At the r2SCAN+rVV10 level, CaSn2Cl6 (space group P42/mnm) shows a unit cell volume of 543.6 Å³, a number of atoms in the cell of 18 and a volume per atom of 30.20 Å³.

At the GGA-PBEsol level, ordered Cs0.5Rb0.5Al0.5Ga0.5S2 (space group C2) shows a unit cell volume (16 atoms) of 465.3 Å³.

According to r²SCAN, Pt7Cu (space group Fm-3m) has a unit cell volume (32 atoms) of 475.5 Å³.

At the r2SCAN+D3(BJ)-ATM level, Hf3ZrN4 (space group Cmmm) shows a unit cell volume (16 atoms) of 186.3 Å³.

According to BLYP, willemite-II silicon nitride has a unit cell volume of 282.4 Å³ and a number of formula units Z of 4.

At the GGA-PBEsol level, MgMnTeO6 (space group P312) (remark: not the ground state) shows a unit cell volume (9 atoms) of 97.06 Å³.

According to GGA-PBEsol, Sc3AlB4 (space group Pmmm) has a unit cell volume (8 atoms) of 95.04 Å³ and a volume per atom of 11.88 Å³.

According to r²SCAN, Ca2RuNbO6 (space group P21/c) has a unit cell volume of 235.2 Å³ and a number of formula units Z of 2.